DFT results

When the InAsP (P fraction 0.4375)/In0.6875Al0.3125P0.625Sb0.375 heterojunction on GaSb(001) is calculated with HSE06 + spin-orbit coupling, the electron barrier from InAs0.5625P0.4375 into In0.6875Al0.3125P0.625Sb0.375 is 0.616 eV, the hole barrier from InAs0.5625P0.4375 into In0.6875Al0.3125P0.625Sb0.375 is -0.226 eV, the calculated band gap of InAs0.5625P0.4375 is 0.565 eV and the calculated band gap of In0.6875Al0.3125P0.625Sb0.375 is 0.955 eV. We ran PBEsol on Zr2V3Mo2 (R-3m, No. 166) and found that its c33 is 226.1 GPa, its c44 is 37.11 GPa, its ν_VRH is 0.407, its polycrystalline longitudinal sound velocity is 5.235 km s⁻¹, its transverse acoustic velocity v_T in polycrystalline form is 2.072 km s⁻¹ and its elastic-constant Debye temperature T_D is 278.4 K. We ran r2SCAN on KAlH3 (Imm2, No. 44) and found that its E_f is -0.24 eV per atom. When the (100) surface of IrF4 (Fdd2) (11.7 Å film) is calculated with HSE06, the surface electron affinity χ is 6.88 eV. When CoAlF5 (Immm, No. 71) is calculated with PBE0, the maximum atomic magnetic moment μ_max is 2.62 μ_B, the magnetisation μ_0M is 0.00 T and the energy advantage of parallel spin alignment over the best alternative arrangement is -2 meV per magnetic atom. We ran HSE06 on Pb4Sn2Se5Te (P3m1, No. 156) and found that its volume is 29.5 Å³/atom. We ran HSE06 on Ba4YRu3O12 (Cm) and found that its calculated electronic band gap is 1.62 eV. We ran r2SCAN0 on Li2InAlSe2S2 (C2, No. 5) and found that its calculated electronic band gap is 3.95 eV.